Task: estimate the r2SCAN meta-GGA result for ZrAuAl (F-43m).
Answer: modulus of rigidity 60.1 GPa, Young's modulus of elasticity 156 GPa, transverse contraction ratio 0.30, crystal density 8.40 g/cm3, bulk modulus (K) 128 GPa and universal anisotropy index A^U 0.13

Q: What does DFT (r²SCAN) give for FeSbO<sub>4</sub> (Cmmm) (start: r²SCAN)?
A: The energy gap E<sub>g</sub> of the r²SCAN calculation used as input to G₀W₀ is 1.59 eV.

Q: What does r²SCAN+DMFT at 600 K with a fixed double counting give for LiMn<sub>4</sub>Ir<sub>2</sub>Pt<sub>4</sub>Cu (P4/mmm) (double counting: fixed, kelvin: 600)?
A: The minimum of the magnetic-ion character at the VBM and at the CBM (DMFT, 0 if gapless or if the gap is set by a wide band) is 0.00 %.

Q: What does r2SCAN meta-GGA give for SrAu<sub>4</sub>Si<sub>2</sub> (Cmmm)?
A: The ε<sub>2</sub>^inter(0.5 eV) is 32, the ε<sub>2</sub>^inter(0.75 eV) is 20, the ε<sub>2</sub>^inter(1 eV) is 18, the ε<sub>2</sub>^inter(1.25 eV) is 16, the ε<sub>2</sub>^inter(1.5 eV) is 15 and the ε<sub>2</sub>^inter(2 eV) is 14.

Task: estimate the r2SCAN meta-GGA result for Sc3RuPt2Ga3 (P-62m).
Answer: relative increase in electrical resistivity with temperature at 300 K 0.36 % per K, specific electrical resistance at 77 K 9.5 μΩ cm, ρ<sub>wire</sub> (8 nm, 300 K, best of three axes) 66 μΩ cm, current-weighted carrier mean free path ℓ (300 K) 4.2 nm, τ<sub>Drude</sub> (300 K) 8.6 fs and electronic thermal conductivity from the Wiedemann–Franz law at 300 K 13 W/(m K)

Q: What does r2SCAN meta-GGA give for TmPt<sub>2</sub>Si (Pnma)?
A: The superconducting transition temperature for μ* = 0.10 without 4f moments is 0.60 K and the superconducting transition temperature for μ* = 0.16 without 4f moments is 0.11 K.

Q: What does GGA-PBEsol give for Hf<sub>3</sub>Ir<sub>2</sub>CuInSb<sub>2</sub> (Imm2)?
A: The magnetization M is 0.00 Bohr magnetons per atom.

Q: What does PET-MAD-S 1.6 (machine-learned potential) give for HfTiZr<sub>2</sub>Ta<sub>4</sub>Ge<sub>4</sub> (P4mm) (-1% strain applied along the [100] axis)?
A: The V/N is 18.2 Å3/atom.

Task: estimate the r2SCAN meta-GGA result for Zn(IO<sub>3</sub>)<sub>2</sub> (P2<sub>1</sub>) (remark: signs depend on the cell's orientation).
Answer: ionic contribution to the Pockels coefficient r<sub>22</sub> -5.45 pm/V, ionic contribution to the Pockels coefficient r<sub>43</sub> -3.96 pm/V, ionic contribution to the Pockels coefficient r<sub>61</sub> -3.56 pm/V, ionic contribution to the Pockels coefficient r<sub>32</sub> -3.31 pm/V, ionic contribution to the Pockels coefficient r<sub>12</sub> -2.54 pm/V and ionic contribution to the Pockels coefficient r<sub>63</sub> -0.61 pm/V

Q: What does r²SCAN+rVV10 give for Ba2SrTe3 (Immm) (remark: without LO-TO splitting)?
A: The maximum zone-center phonon frequency (no LO-TO splitting) is 119 cm^-1.

Task: estimate the r²SCAN+U result for Na3MgCo2O6 (C2).
Answer: paramagnetic Curie temperature θ<sub>p</sub> -36 K

Task: estimate the r2SCAN meta-GGA result for Nb<sub>5</sub>Ni<sub>4</sub>As<sub>4</sub> (I4/m).
Answer: V/N 14.5 Å3/atom